PET-OMat-S (machine-learned potential) run on TiNbAlC (P-3m1, no. 164), (10-10) facet, 8.0 Å thick film finished: surface energy γ = 2.52 J/m^2
r²SCAN run on PrNiH3 (Cmcm, no. 63), (001) facet finished: surface energy γ = 0.91 J/m^2
PET-OMAD-S (machine-learned potential) run on CdS (P6_3/mmc, no. 194), (11-20) facet, 11.5 Å thick film finished: surface energy γ = 0.41 J/m^2
LDA run on RuIrNiCu (Pmm2), (110) surface, 8.7 Å film (remark: doubtful: it includes the strain energy of another functional's geometry) finished: surface energy γ = 2.86 J/m^2
GGA-PBE run on ScCuTe2 (P3m1, no. 156), (11-20) facet, 6.3 Å thick film finished: surface energy γ = 0.43 J/m^2
r²SCAN run on KScCl2F2 (P4/mmm), (001) surface finished: surface energy γ = 0.24 J/m^2
r²SCAN run on Pt2CuGa (P4/mmm, no. 123), (102) facet finished: surface energy γ = 1.37 J/m^2
GGA-PBE run on Au2Cu5 (C2/m), (100) surface, 8.7 Å film (remark: doubtful: it includes the strain energy of another functional's geometry) finished: surface energy γ = 1.44 J/m^2
r²SCAN run on C15 LaOs2, (111) facet finished: surface energy γ = 1.33 J/m^2
LDA run on K4HfCS6 (Imm2), (010) surface, 5.7 Å film (remark: doubtful: it includes the strain energy of another functional's geometry) finished: surface energy γ = 0.37 J/m^2
vdW-DF-C09 run on NiAs-type PtSb, (10-10) facet, 3.7 Å thick film (remark: doubtful: it includes the strain energy of another functional's geometry) finished: surface energy γ = 1.02 J/m^2
GGA-PBE run on Cs2GeCl6 (Fm-3m, no. 225), (111) facet, 17.1 Å thick film (remark: doubtful: it includes the strain energy of another functional's geometry) finished: surface energy γ = 0.00 J/m^2
optB88-vdW run on rock-salt TlBr, (001) facet, 6.8 Å thick film finished: surface energy γ = 0.18 J/m^2
r2SCAN+rVV10 run on C49 ZrSi2, (111) facet finished: surface energy γ = 1.76 J/m^2
r2SCAN+rVV10 run on PbInCl7 (C2/m, no. 12), (001) facet finished: surface energy γ = 0.09 J/m^2
r2SCAN+D4 run on CdI (P21/m), (101) surface finished: surface energy γ = 0.13 J/m^2